DFT results

With r2SCAN, we obtain for LiZrIrPt (F4̄3m) a magnetic moment of 0.00 μB per formula unit.
Calculations on Li₂ScIO₆ (R3) with r2SCAN yield a magnetic moment of 0.00 μB per formula unit.